Computed values

Q: What does r²SCAN give for Y3Ir2Si4 in C2/m?
A: The formation enthalpy is -1.01 eV atom⁻¹.

Task: estimate the r2SCAN+rVV10 result for triclinic C$_{15}$H$_9$Cl$_2$NO$_3$ in #2.
Answer: formation enthalpy -0.08 eV atom⁻¹

Q: What does r2SCAN+U give for monoclinic K$_2$InPuBr$_6$ in #14?
A: The formation enthalpy is -1.75 eV atom⁻¹.

Q: What does r²SCAN give for monoclinic Mg$_2$PdSn$_2$ in #12?
A: The formation enthalpy is -0.34 eV atom⁻¹.

Task: estimate the r²SCAN result for hexagonal MgReN$_2$ in #194.
Answer: formation enthalpy -0.43 eV atom⁻¹

Task: estimate the r²SCAN result for orthorhombic ScZrAg$_6$ in #25.
Answer: formation enthalpy -0.12 eV atom⁻¹

Task: estimate the HSE06 result for triclinic InGa$_5$N$_4$As$_2$ in #1.
Answer: formation enthalpy -0.21 eV atom⁻¹

Q: What does r²SCAN give for monoclinic Cr$_2$Te$_4$O$_{11}$ in #4?
A: The formation enthalpy is -1.47 eV atom⁻¹.

Task: estimate the r2SCAN+rVV10 result for triclinic KTcBr$_6$Cl in #1.
Answer: formation enthalpy -0.76 eV atom⁻¹

Q: What does HSE06 give for monoclinic Rh$_2$Ni$_4$In$_7$Sn in #6?
A: The formation enthalpy is -0.16 eV atom⁻¹.

Q: What does r2SCAN+rVV10 give for Tb6IrBr10 in P-1?
A: The formation enthalpy is -1.88 eV atom⁻¹.

Task: estimate the r²SCAN result for orthorhombic NaLaAu$_2$As$_2$ in #58.
Answer: formation enthalpy -0.87 eV atom⁻¹

Task: estimate the r2SCAN+rVV10 result for tetragonal TiCu$_3$P$_2$ in #123.
Answer: formation enthalpy -0.21 eV atom⁻¹

Q: What does r²SCAN give for rhombohedral Gd$_4$Si$_3$S$_{12}$ in #161?
A: The formation enthalpy is -1.61 eV atom⁻¹.

Task: estimate the r²SCAN result for CaAu2Ga4 in Pnma.
Answer: formation enthalpy -0.46 eV atom⁻¹

Q: What does r²SCAN give for trigonal LaYCu$_2$Si$_2$ in #164?
A: The formation enthalpy is -0.71 eV atom⁻¹.

Q: What does r²SCAN give for tetragonal Ca$_2$VInAl$_2$S$_8$ in #111?
A: The formation enthalpy is -1.47 eV atom⁻¹.

Q: What does r²SCAN give for Sc3CrC4 in Immm?
A: The formation enthalpy is -0.55 eV atom⁻¹.

Task: estimate the r²SCAN result for a substitutionally disordered alloy of Mo$_x$Sn$_{1-x}$Ni$_3$ (x = 0.25) in #59.
Answer: formation enthalpy -0.09 eV atom⁻¹

Task: estimate the r²SCAN result for trigonal Pb$_7$Ti$_3$O$_7$I$_{12}$ in #147.
Answer: formation enthalpy -1.57 eV atom⁻¹

Task: estimate the r2SCAN+U result for monoclinic Na$_5$CoO$_2$(CO$_3$) in #3.
Answer: formation enthalpy -1.59 eV atom⁻¹

Q: What does r2SCAN+rVV10 give for monoclinic K$_2$LiPaTe$_4$ in #10?
A: The formation enthalpy is -1.16 eV atom⁻¹.

Task: estimate the r²SCAN result for monoclinic Na$_3$NpO$_4$(OH)$_2$·2H$_2$O in #14.
Answer: formation enthalpy -1.73 eV atom⁻¹

Task: estimate the r2SCAN+rVV10 result for Ba6Sb2AsBr3 in C2/m.
Answer: formation enthalpy -1.82 eV atom⁻¹